Calculated properties

* RuPtCuAl3 (Pmm2): PBEsol+DMFT calculated E_gap 0.0 eV
* LaIr4Ga6 (P-6m2): r2SCAN meta-GGA (remark: metallic, and in good metals electrons carry most of the heat) K/G 3.48, longitudinal sound velocity 4.34 km/s, shear sound velocity 1.98 km/s, vm 2.23 km/s, Debye temperature TD 259 K, amorphous limit of the lattice thermal conductivity 0.70 W/m·K
* Tl6UO12 (R-3): HSE06 hybrid DFT calculated lowest direct bandgap 1.58 eV, calculated band gap with SOC 1.30 eV, calculated minimum direct band gap with spin-orbit coupling 1.53 eV
* MgZnSe2 (Pmc21): r2SCAN meta-GGA refractive index for light polarized along the a axis 2.281, refractive index for light polarized along the b axis 2.251, refractive index for polarisation parallel to the c-axis 2.283